First-principles data

Task: estimate the r2SCAN result for Au2InGe [R-3m].
Answer: absorption of a small sphere in water (400 to 700 nm) 7.8 μm²/μm³ and absorption of a small sphere in water (700 to 1350 nm) 1.6 μm²/μm³

Q: What does HSE06 give for Zr2ON2 [P1]?
A: The calculated least direct gap is 2.87 eV and the calculated band gap with spin-orbit coupling is 2.78 eV.

Task: estimate the LDA result for NbMo7 [Cmmm].
Answer: calculated band gap 0.00 eV

In the lab, In0.25Ga0.75As (alloy, F-43m) shows a band gap of 1.18 eV (film, strained on GaAs, optical measurement).
Q: What does HSE06 give for InGa3As4 [R3m]?
A: The calculated smallest direct gap is 0.781 eV.